Calculations on BCdLiO3 (P-1, No. 2) with DFT-r2SCAN yield an average vibrational frequency of the lithium atoms of 448 cm^-1, an average vibrational frequency of the cadmium atoms of 124 cm^-1, an average vibrational frequency of the boron atoms of 887 cm^-1 and an average vibrational frequency of the oxygen atoms of 481 cm^-1.

Calculations on BRh3Zr (Pm-3m, No. 221) with DFT-r2SCAN yield an average vibrational frequency of the zirconium atoms of 137 cm^-1, an average vibrational frequency of the rhodium atoms of 148 cm^-1 and an average vibrational frequency of the boron atoms of 592 cm^-1.

With DFT-r2SCAN, we obtain for Cu2F6La (C2/m, No. 12) an average vibrational frequency of the lanthanum atoms of 131 cm^-1, an average vibrational frequency of the copper atoms of 154 cm^-1 and an average vibrational frequency of the fluorine atoms of 238 cm^-1.

Calculations on GeO5Y2 (C2/c, No. 15) with DFT-r2SCAN yield an average vibrational frequency of the yttrium atoms of 188 cm^-1, an average vibrational frequency of the germanium atoms of 307 cm^-1 and an average vibrational frequency of the oxygen atoms of 436 cm^-1.

With r²SCAN+rVV10, we obtain for CuHO5STl (P2_1/m, No. 11) an average vibrational frequency of the thallium atoms of 45 cm^-1, an average vibrational frequency of the copper atoms of 198 cm^-1, an average vibrational frequency of the hydrogen atoms of 1676 cm^-1, an average vibrational frequency of the sulfur atoms of 657 cm^-1 and an average vibrational frequency of the oxygen atoms of 484 cm^-1.

With DFT-r2SCAN, we obtain for Be22Re (Fd-3m, No. 227) an average vibrational frequency of the rhenium atoms of 160 cm^-1 and an average vibrational frequency of the beryllium atoms of 509 cm^-1.

Calculations on C2GaV3 (P6_3/mmc, No. 194) with DFT-r2SCAN yield an average vibrational frequency of the vanadium atoms of 290 cm^-1, an average vibrational frequency of the gallium atoms of 155 cm^-1 and an average vibrational frequency of the carbon atoms of 633 cm^-1.

Calculations on UOs2Si2 (I4/mmm) with DFT-r2SCAN yield an average vibrational frequency of the uranium atoms of 91 cm^-1, an average vibrational frequency of the osmium atoms of 146 cm^-1 and an average vibrational frequency of the silicon atoms of 370 cm^-1.

Calculations on Ba2P3Zn2 (C2/m, No. 12) with r²SCAN+rVV10 yield a first moment of the normalized phonon density of states of 164 cm^-1, a Debye temperature from the mean phonon frequency of 314 K, a maximum phonon gap width Δω_max of 88 cm^-1, a zero-point energy of 30.5 meV/atom and a specific heat capacity at constant volume cV (T = 298 K) of 0.329 J/(g K).

Calculations on chalcopyrite Sb2SiZn with r²SCAN+rVV10 yield an average vibrational frequency of the zinc atoms of 148 cm^-1, an average vibrational frequency of the silicon atoms of 309 cm^-1 and an average vibrational frequency of the antimony atoms of 127 cm^-1.

Calculations on Lu2O3 (R-3c, No. 167) with DFT-r2SCAN yield an average vibrational frequency of the lutetium atoms of 140 cm^-1 and an average vibrational frequency of the oxygen atoms of 414 cm^-1.

With r²SCAN+U, we obtain for AsMnO6Zn (P-31c, No. 163) an average vibrational frequency of the zinc atoms of 140 cm^-1, an average vibrational frequency of the manganese atoms of 316 cm^-1, an average vibrational frequency of the arsenic atoms of 244 cm^-1 and an average vibrational frequency of the oxygen atoms of 468 cm^-1.

Calculations on CuInMn2Se4 (I-42m, No. 121) with r²SCAN+rVV10 yield an average vibrational frequency of the copper atoms of 116 cm^-1, an average vibrational frequency of the manganese atoms of 164 cm^-1, an average vibrational frequency of the indium atoms of 122 cm^-1 and an average vibrational frequency of the selenium atoms of 150 cm^-1.

With r²SCAN+U+rVV10, we obtain for Cs2CoCl4 (Pnma) an average vibrational frequency of the cesium atoms of 53 cm^-1, an average vibrational frequency of the cobalt atoms of 184 cm^-1 and an average vibrational frequency of the chlorine atoms of 143 cm^-1.

With r²SCAN+rVV10, we obtain for ZnC2O4·4H2O (P3121) an average vibrational frequency of the zinc atoms of 173 cm^-1, an average vibrational frequency of the hydrogen atoms of 1679 cm^-1, an average vibrational frequency of the carbon atoms of 968 cm^-1 and an average vibrational frequency of the oxygen atoms of 443 cm^-1.

Calculations on SnV3 (Pm-3n, No. 223) with DFT-r2SCAN yield a first moment of the normalized phonon density of states of 197 cm^-1, a Debye temperature from the mean phonon frequency of 377 K, a maximum phonon gap width Δω_max of 0 cm^-1, a zero-point energy of 36.6 meV/atom and a specific heat capacity at constant volume cV (T = 298 K) of 0.339 J/(g K). Experimentally, it has a Debye temperature of 360 K (A15).

With DFT-r2SCAN, we obtain for Ba3V4O13 (C2/c) an average vibrational frequency of the barium atoms of 90 cm^-1, an average vibrational frequency of the vanadium atoms of 414 cm^-1 and an average vibrational frequency of the oxygen atoms of 414 cm^-1.

With r²SCAN+rVV10, we obtain for GeTe (Pnma) an average vibrational frequency of the germanium atoms of 124 cm^-1 and an average vibrational frequency of the tellurium atoms of 99 cm^-1.

With DFT-r2SCAN, we obtain for CuF6In (R-3, No. 148) an average vibrational frequency of the copper atoms of 288 cm^-1, an average vibrational frequency of the indium atoms of 175 cm^-1 and an average vibrational frequency of the fluorine atoms of 309 cm^-1.

Calculations on O7Rb6Si2 (P2_1/c, No. 14) with DFT-r2SCAN yield an average vibrational frequency of the rubidium atoms of 90 cm^-1, an average vibrational frequency of the silicon atoms of 568 cm^-1 and an average vibrational frequency of the oxygen atoms of 415 cm^-1.

With r²SCAN+rVV10, we obtain for PtGeS4 (C2/m) an average vibrational frequency of the platinum atoms of 160 cm^-1, an average vibrational frequency of the germanium atoms of 187 cm^-1 and an average vibrational frequency of the sulfur atoms of 285 cm^-1.

With DFT-r2SCAN, we obtain for arsenopyrite-type RhSb2 an average vibrational frequency of the rhodium atoms of 177 cm^-1 and an average vibrational frequency of the antimony atoms of 143 cm^-1.

With DFT-r2SCAN, we obtain for CuCrZrS4 (Cm) an average vibrational frequency of the copper atoms of 120 cm^-1, an average vibrational frequency of the chromium atoms of 211 cm^-1, an average vibrational frequency of the zirconium atoms of 147 cm^-1 and an average vibrational frequency of the sulfur atoms of 259 cm^-1.

With DFT-r2SCAN, we obtain for AgMg4Zn (I422, No. 97) an average vibrational frequency of the magnesium atoms of 185 cm^-1, an average vibrational frequency of the silver atoms of 102 cm^-1 and an average vibrational frequency of the zinc atoms of 129 cm^-1.

Calculations on BGaMn (Cmmm, No. 65) with DFT-r2SCAN yield an average vibrational frequency of the manganese atoms of 237 cm^-1, an average vibrational frequency of the gallium atoms of 141 cm^-1 and an average vibrational frequency of the boron atoms of 590 cm^-1.

Calculations on CrVMoO7 (P-1) with r²SCAN+U yield an average vibrational frequency of the chromium atoms of 307 cm^-1, an average vibrational frequency of the vanadium atoms of 422 cm^-1, an average vibrational frequency of the molybdenum atoms of 295 cm^-1 and an average vibrational frequency of the oxygen atoms of 446 cm^-1.

With r²SCAN+U, we obtain for O4VZr (P2/c, No. 13) an average vibrational frequency of the zirconium atoms of 213 cm^-1, an average vibrational frequency of the vanadium atoms of 324 cm^-1 and an average vibrational frequency of the oxygen atoms of 461 cm^-1.

Calculations on B4O8U (C2/c, No. 15) with r²SCAN+U yield an average vibrational frequency of the uranium atoms of 118 cm^-1, an average vibrational frequency of the boron atoms of 852 cm^-1 and an average vibrational frequency of the oxygen atoms of 584 cm^-1.

Calculations on Al2Se2Te2Zn (C2, No. 5) with r²SCAN+rVV10 yield an average vibrational frequency of the zinc atoms of 136 cm^-1, an average vibrational frequency of the aluminum atoms of 298 cm^-1, an average vibrational frequency of the tellurium atoms of 111 cm^-1 and an average vibrational frequency of the selenium atoms of 144 cm^-1.

Calculations on Ca2MnO3 (Immm) with r²SCAN+U yield an average vibrational frequency of the calcium atoms of 251 cm^-1, an average vibrational frequency of the manganese atoms of 158 cm^-1 and an average vibrational frequency of the oxygen atoms of 348 cm^-1.

With DFT-r2SCAN, we obtain for Ba3CaF8 (I4/mmm) an average vibrational frequency of the barium atoms of 112 cm^-1, an average vibrational frequency of the calcium atoms of 187 cm^-1 and an average vibrational frequency of the fluorine atoms of 227 cm^-1.

Calculations on BaLa2O7Ru (P2_1/c, No. 14) with DFT-r2SCAN yield an average vibrational frequency of the barium atoms of 97 cm^-1, an average vibrational frequency of the lanthanum atoms of 127 cm^-1, an average vibrational frequency of the ruthenium atoms of 263 cm^-1 and an average vibrational frequency of the oxygen atoms of 367 cm^-1.